SnNb2O6 (R3) / DFT-r2SCAN / strongest infrared line 641 cm-1 / strongest infrared line's intensity 3215 km/mol / total infrared intensity 17149 km/mol / highest polar longitudinal frequency 937 cm-1
Co19PdB8P4 (C2/m) / DFT-HSE06 / density of states within about 0.4 eV of the Fermi level 0.180 states/eV per atom / spin polarisation near the Fermi level 5.32 % / largest spin moment on one atom 1.687 μB
Mn<sub>2</sub>RhCu (#25) / DFT-r2SCAN / states at the Fermi level 0.40 per eV per atom
Sr<sub>4</sub>Sn<sub>4</sub>O<sub>11</sub> (#1) / DFT-r2SCAN / hole mass (at 7° from [1−10]) 0.54 m_e / hole mass (at 7° from [110]) 0.89 m_e / hole mass (normal to the ab plane) 11 m_e
BeSnAsP (#24) / r²SCAN+rVV10 / theoretical least direct gap 1.14 eV
Ba<sub>3</sub>Pt<sub>7</sub>Al<sub>2</sub> (#166) / DFT-r2SCAN / states at the Fermi level per eV per atom of its element (Ba 5d) 0.33 / states at the Fermi level per eV per atom of its element (Pt 5d) 0.22 / states at the Fermi level per eV per atom of its element (Al 3p) 0.33
Zr3AgN (Cmcm), (011) surface / DFT-r2SCAN / surface energy 1.8 J/m2
zinc-blende CdSe (F-43m), electrons / PBEsol on HSE06 bands / density of states mass of all valleys at 300 K 0.11 m_e / effective density of states at 300 K 0.095 ×10¹⁹ per cm³ / modelled Seebeck coefficient at 1e18 per cm3 at 300 K -200 μV/K / modelled highest power factor at 300 K 6.4 μW/(cm K²) / electronic permittivity 6.40 / static permittivity 9.9
Y2FePt3Si4 (P-4m2) / DFT-r2SCAN / density of states within about 0.2 eV of the Fermi level 0.349 states/eV per atom / shear modulus (Hill average) 73.09 GPa / Young's modulus (Hill average) 191.6 GPa / elastic constant C11 260.6 GPa / elastic constant C12 104.9 GPa / elastic constant C13 134.5 GPa
warwickite-type MgGaO(BO<sub>3</sub>), (210) facet, terminated by 4 O, with B beneath, from the bulk band edges / DFT-r2SCAN / surface ionization energy 6.7 eV
La3AcZr4O14 (R-3m) / r²SCAN with spin–orbit coupling / valence split off energy 0.071 eV / valence spin splitting 0.00 meV / valence spin splitting coefficient α 0.00 eV Å / conduction spin splitting 0.00 meV / conduction spin splitting coefficient α 0.00 eV Å
Nb<sub>3</sub>Cl<sub>7</sub> (#64) / r²SCAN shifted to the HSE06 gap / theoretical onset above band gap 0.01 eV / onset of direct absorption at 10 per μm 1.46 eV / direct absorption at 589 nm 0.21 per μm / efficiency of an ideal solar cell 0.5 μm thick by direct absorption 24.3 %
K<sub>3</sub>Bi<sub>3</sub>SnS<sub>8</sub> (#166) / r²SCAN+rVV10 / formation energy -0.9 eV/atom
rock-salt ScN (Fm-3m), neutral N vacancy, N-rich / DFT-r2SCAN / unrelaxed formation energy 4.02 eV
SrGa12O19 (P63/mmc), neutral Ga vacancy, site 12k at 0.17 0.34 0.11, Ga-rich / DFT-r2SCAN / unrelaxed formation energy 10.26 eV / change of net moment 1 μB
barium trisulfide (001)/scandium niobate (010) stack / r²SCAN+rVV10 / work of separation 0.57 J/m² / shortest distance across 2.60 Å / interface dipole 0.53 eV
Cd2ScNbO6 (P21/c) / DFT-r2SCAN / field gradient Vzz (Cd) -6.30 ×10²¹ V/m² / field gradient's asymmetry (Cd) 0.09 / field gradient Vzz (Sc) 1.26 ×10²¹ V/m² / field gradient's asymmetry (Sc) 0.43 / quadrupole coupling size (Sc) 6.71 MHz / highest NQR line (Sc) 1.41 MHz
AlTaO<sub>4</sub> (#12) / DFT-r2SCAN / highest polar longitudinal frequency 1054 cm-1
SrAg<sub>6</sub>Ga<sub>4</sub> (#187) / DFT-r2SCAN / formation energy -0.1 eV/atom
VBrCl<sub>3</sub> (#11) / r²SCAN+U+rVV10 / quadrupole coupling size (Br) 164 MHz / highest NQR line (Br) 88.6 MHz
YbCr<sub>4</sub>Al<sub>8</sub> (#139) / DFT-r2SCAN / elastic constant (C11) 222 GPa / elastic constant (C12) 23.0 GPa / elastic constant (C13) 37.8 GPa / elastic constant (C33) 171 GPa / elastic constant (C44) 84.4 GPa / elastic constant (C66) 66.6 GPa
Al2Si2P3Br3 (P31m), sheet, 1 layer / HSE06+D3 / cleavage energy 0.2 J/m2
Th<sub>6</sub>Mn<sub>23</sub> (#225) / DFT-r2SCAN / sizes of spin moments (with spin-orbit coupling, Th) 0.17 μB / net spin moment (with spin-orbit coupling) 29.41 μB per formula unit
LaSbO<sub>4</sub> (#88) / DFT-HSE06 / formation energy -2.4 eV/atom